Simulation summary

Task: estimate the DFT (r2SCAN) result for Mn2Fe3 (C2/c, #15).
Answer: energy above hull (E_hull) 175 meV atom⁻¹, energy of cohesion 3.92 eV per atom, total density of states (TDOS) at EF 0.56 per eV per atom, unrenormalised electronic heat capacity coefficient 6.60 mJ/(mol K²) and D_calc 6.94 g/cm3

Task: estimate the PET-OMAD-S (machine-learned potential) result for rock-salt scandium monophosphide (ScP).
Answer: isotropically averaged linear thermal expansion coefficient (TEC) at 300 K 11.42 ppm/K, Grüneisen parameter at 300 K 1.674, Cp at 300 K 44.84 J/(mol K) and S_298.15 46.86 J/(mol K)

Q: What does DFT (r2SCAN) give for Ca2PF (Pmmn)?
A: The constant-volume heat capacity at 50 K is 15.6 J/(mol K), the constant-volume heat capacity at 100 K is 50.8 J/(mol K), the constant-volume heat capacity at 200 K is 82.0 J/(mol K), the constant-volume heat capacity at 298 K is 90.8 J/(mol K), the constant-volume heat capacity at 600 K is 97.6 J/(mol K) and the constant-volume heat capacity at 1000 K is 98.8 J/(mol K).

Task: estimate the PBEsol+DMFT result for BaYMn4P4 (P4/mmm, #123).
Answer: Sommerfeld constant 88.18 mJ/(mol K²)

Measurements on TiC (Fm-3m) find a standard entropy of 24.27 J/(mol K) (298 K).
Q: What does DFT (r2SCAN) give for B1 titanium(IV) carbide (TiC)?
A: The vibrational entropy S_vib at T = 50 K is 0.2 J/(mol K), the vibrational entropy S_vib at T = 100 K is 2.6 J/(mol K), the vibrational entropy S_vib at T = 200 K is 13.0 J/(mol K), the vibrational entropy S_vib at T = 298 K is 24.6 J/(mol K), the vibrational entropy S_vib at T = 600 K is 52.6 J/(mol K) and the vibrational entropy S_vib at T = 1000 K is 76.6 J/(mol K).

Task: estimate the DFT (r2SCAN) result for EuTl2Sn (Cmcm).
Answer: energy above hull (E_hull) 16 meV atom⁻¹, energy of cohesion 2.79 eV per atom, total density of states (TDOS) at EF 0.39 per eV per atom, unrenormalised electronic heat capacity coefficient 3.68 mJ/(mol K²), D_calc 9.91 g/cm3 and ΔEf with SOC -0.408 eV per atom

Q: What does r²SCAN+rVV10 give for Ba6IrSb2 (P2_1/c, #14)?
A: The energy above hull (E_hull) is 65 meV atom⁻¹, the energy of cohesion is 3.73 eV per atom, the total density of states (TDOS) at EF is 0.20 per eV per atom, the unrenormalised electronic heat capacity coefficient is 4.14 mJ/(mol K²), the D_calc is 5.30 g/cm3 and the ΔEf with SOC is -0.764 eV per atom.

Q: What does r²SCAN+rVV10 give for amorphous Hf64Ti36 oxide (remark: a learned potential made the glass)?
A: The phonon entropy at 300 K is 2.27 k_B per atom and the zero-point energy is 70.8 meV atom⁻¹.

Task: estimate the PBEsol+DMFT result for YHf2Co3 (P4/mmm, #123).
Answer: Sommerfeld constant 23.424 mJ/(mol K²)

Task: estimate the DFT (r2SCAN) result for Y4Ni2In5 (P2/m, #10).
Answer: energy above hull (E_hull) 55 meV atom⁻¹, energy of cohesion 3.98 eV per atom, total density of states (TDOS) at EF 0.60 per eV per atom, unrenormalised electronic heat capacity coefficient 15.5 mJ/(mol K²) and D_calc 6.77 g/cm3

Task: estimate the PBEsol+DMFT result for Sc2CoSi2 (P4/mbm).
Answer: Sommerfeld constant 10.715 mJ/(mol K²)

Task: estimate the DFT (r2SCAN) result for ZnAl10O16 (R3m).
Answer: constant-volume heat capacity at 50 K 16 J/(mol K), constant-volume heat capacity at 100 K 92 J/(mol K), constant-volume heat capacity at 200 K 292 J/(mol K), constant-volume heat capacity at 298 K 432 J/(mol K), constant-volume heat capacity at 600 K 594 J/(mol K) and constant-volume heat capacity at 1000 K 643 J/(mol K)

Task: estimate the DFT (r2SCAN) result for Y2Pd9Sb3 (C2/c, #15).
Answer: energy above hull (E_hull) 15 meV atom⁻¹, energy of cohesion 4.50 eV per atom, total density of states (TDOS) at EF 0.38 per eV per atom, unrenormalised electronic heat capacity coefficient 12.6 mJ/(mol K²), D_calc 9.78 g/cm3 and ΔEf with SOC -0.728 eV per atom

Task: estimate the r²SCAN+rVV10 result for amorphous SbSeS (atomic ratio Sb:Se:S = 25:44:31) (remark: a learned potential made the glass).
Answer: phonon entropy at 300 K 4.92 k_B per atom and zero-point energy 28.0 meV atom⁻¹

Q: What does r²SCAN+U give for Fe2InSnO6 (P1, #1)?
A: The constant-volume heat capacity at 50 K is 24 J/(mol K), the constant-volume heat capacity at 100 K is 76 J/(mol K), the constant-volume heat capacity at 200 K is 155 J/(mol K), the constant-volume heat capacity at 298 K is 195 J/(mol K), the constant-volume heat capacity at 600 K is 233 J/(mol K) and the constant-volume heat capacity at 1000 K is 243 J/(mol K).

Q: What does DFT (r2SCAN) give for KCrP2S7 (C2, #5)?
A: The vibrational entropy S_vib at T = 50 K is 43 J/(mol K), the vibrational entropy S_vib at T = 100 K is 110 J/(mol K), the vibrational entropy S_vib at T = 200 K is 227 J/(mol K), the vibrational entropy S_vib at T = 298 K is 314 J/(mol K), the vibrational entropy S_vib at T = 600 K is 490 J/(mol K) and the vibrational entropy S_vib at T = 1000 K is 625 J/(mol K).

Q: What does PBEsol+DMFT give for TaZnNi (P6_3/mmc, #194)?
A: The Sommerfeld constant is 4.020 mJ/(mol K²).

Q: What does DFT (r2SCAN) give for La2FePd3As4 (P-4m2)?
A: The energy above hull (E_hull) is 47 meV atom⁻¹, the energy of cohesion is 4.54 eV per atom, the total density of states (TDOS) at EF is 0.49 per eV per atom, the unrenormalised electronic heat capacity coefficient is 11.6 mJ/(mol K²) and the D_calc is 8.13 g/cm3.

Task: estimate the DFT (r2SCAN) result for La2CoCu (P2_1/m, #11).
Answer: energy above hull (E_hull) 104 meV atom⁻¹, energy of cohesion 4.13 eV per atom, total density of states (TDOS) at EF 0.68 per eV per atom, unrenormalised electronic heat capacity coefficient 6.44 mJ/(mol K²) and D_calc 7.01 g/cm3

Task: estimate the DFT (r2SCAN) result for Hf4ON (P2_1/c, #14).
Answer: energy above hull (E_hull) 41 meV atom⁻¹, energy of cohesion 7.13 eV per atom, total density of states (TDOS) at EF 0.43 per eV per atom, unrenormalised electronic heat capacity coefficient 6.12 mJ/(mol K²), D_calc 13.49 g/cm3 and ΔEf with SOC -1.615 eV per atom

Task: estimate the DFT (r2SCAN) result for Na2YOsO6 (P2_1/c, #14).
Answer: energy above hull (E_hull) 18 meV atom⁻¹, energy of cohesion 5.20 eV per atom, total density of states (TDOS) at EF 0.32 per eV per atom, unrenormalised electronic heat capacity coefficient 7.6 mJ/(mol K²), D_calc 5.58 g/cm3 and ΔEf with SOC -2.064 eV per atom

Q: What does DFT (r2SCAN) give for La3Ag2In7 (R-3m, #166)?
A: The energy above hull (E_hull) is 32 meV atom⁻¹, the energy of cohesion is 3.37 eV per atom, the total density of states (TDOS) at EF is 0.41 per eV per atom, the unrenormalised electronic heat capacity coefficient is 11.5 mJ/(mol K²) and the D_calc is 7.80 g/cm3.

Q: What does DFT (r2SCAN) give for VCr2Si (Ama2, #40)?
A: The energy above hull (E_hull) is 23 meV atom⁻¹, the energy of cohesion is 4.40 eV per atom, the total density of states (TDOS) at EF is 0.56 per eV per atom, the unrenormalised electronic heat capacity coefficient is 5.28 mJ/(mol K²) and the D_calc is 6.46 g/cm3.

Q: What does DFT (r2SCAN) give for Th3Pd4 (R-3, #148)?
A: The energy above hull (E_hull) is 10 meV atom⁻¹, the energy of cohesion is 5.71 eV per atom, the total density of states (TDOS) at EF is 0.69 per eV per atom, the unrenormalised electronic heat capacity coefficient is 11.34 mJ/(mol K²), the D_calc is 11.69 g/cm3 and the ΔEf with SOC is -0.840 eV per atom.

Task: estimate the PET-MAD, anharmonic (SCPH), at 300 K, on a structure that the potential relaxed and DFT didn't result for InBi3 (R-3m) (temperature: 300).
Answer: MLIP-based SCPH volume V at T = 300 K 33.25 Å3/atom and SCPH vibrational entropy S_vib at 300 K (MLIP) 229.6 J/(mol K)

In the lab, Ho2O3 (Ia-3) shows a heat capacity of 115 J/(mol K) (298 K).
Task: estimate the DFT (r2SCAN) result for holmium sesquioxide (Ho2O3) (C2/m, #12).
Answer: constant-volume heat capacity at 50 K 21.0 J/(mol K), constant-volume heat capacity at 100 K 47.5 J/(mol K), constant-volume heat capacity at 200 K 83.5 J/(mol K), constant-volume heat capacity at 298 K 101.5 J/(mol K), constant-volume heat capacity at 600 K 118.0 J/(mol K) and constant-volume heat capacity at 1000 K 122.0 J/(mol K)

Task: estimate the a learned potential, quasi-harmonic to first order, at constant pressure, without any electrons' part, on a structure that the potential relaxed and DFT didn't result for ScMg3B8 (P6/mmm, #191).
Answer: constant-pressure heat capacity at 300 K from a machine-learning potential 193 J/(mol K)

Q: What does DFT (r2SCAN) give for Mo2Rh3Pt3 (Pm, #6)?
A: The energy above hull (E_hull) is 43 meV atom⁻¹, the energy of cohesion is 5.84 eV per atom, the total density of states (TDOS) at EF is 1.19 per eV per atom, the unrenormalised electronic heat capacity coefficient is 22.40 mJ/(mol K²), the D_calc is 15.42 g/cm3 and the ΔEf with SOC is -0.259 eV per atom.

Q: What does PBEsol+DMFT give for NbTa3CN3 (P3m1, #156)?
A: The Sommerfeld constant is 6.136 mJ/(mol K²).

Task: estimate the r²SCAN+rVV10 result for Cu2SnTe3 (Imm2, #44).
Answer: constant-volume heat capacity at 50 K 67.2 J/(mol K), constant-volume heat capacity at 100 K 114.6 J/(mol K), constant-volume heat capacity at 200 K 139.2 J/(mol K), constant-volume heat capacity at 298 K 144.6 J/(mol K), constant-volume heat capacity at 600 K 148.2 J/(mol K) and constant-volume heat capacity at 1000 K 149.4 J/(mol K)

Task: estimate the PBEsol+DMFT result for V2ZnN (P63/mmc).
Answer: Sommerfeld constant 9.212 mJ/(mol K²)

Q: What does r²SCAN+U give for Sr4Mo3O10 (Immm, #71)?
A: The energy above hull (E_hull) is 26 meV atom⁻¹, the total density of states (TDOS) at EF is 0.12 per eV per atom, the unrenormalised electronic heat capacity coefficient is 4.8 mJ/(mol K²) and the D_calc is 5.79 g/cm3.